Q: What does r²SCAN+rVV10 give for La8CdSn5 (space group I-4, No. 82) (temperature: 1880, phases: both)?
A: The change of enthalpy from crystal to melt at 1880 K, by ab initio dynamics is 242 kJ/mol, the change of volume from crystal to melt at 1880 K, by ab initio dynamics is 0.70 %, the density of the melt at 1880 K, by ab initio dynamics is 5.97 g/cm³, the mean diffusion coefficient of the melt's atoms at 1880 K, by ab initio dynamics is 2.9 10⁻⁵ cm²/s, the density of states at the Fermi level of the melt at 1880 K, by ab initio dynamics is 0.96 per eV and atom and the volume of the crystal at 1880 K, by ab initio dynamics is 35.83 Å³ per atom.